Simulation summary

- RaFe2CmO5 [P4/mmm]: r2SCAN+U V/N 13.6 Å3/atom
- UN2O4Br4 [P-1]: r2SCAN+D3(BJ) maximum first-shell N–neighbour separation r_max 1.102 Å